First-principles data

monoclinic Ag2BaF8Ti [P2/m]; r²SCAN; electron Frohlich coupling 12.6; hole Frohlich coupling 16.3; mean longitudinal polar phonon 36 meV
orthorhombic SSeSi [Cmmm]; r2SCAN+rVV10 and r2SCAN; electron Frohlich coupling 0.332; electron polaron binding 19 meV; electron polaron mass 0.33 m_e; hole Frohlich coupling 0.716; hole polaron binding 42 meV; mean longitudinal polar phonon 55 meV
monoclinic AlInTe3 [Cc]; r2SCAN+rVV10 and r2SCAN; electron Frohlich coupling 0.521; electron polaron binding 9.9 meV; electron polaron mass 0.30 m_e; mean longitudinal polar phonon 19 meV
orthorhombic B4HoMo [Pbam]; r²SCAN; electron Frohlich coupling 0.085; electron polaron binding 2.3 meV; electron polaron mass 0.48 m_e; mean longitudinal polar phonon 27 meV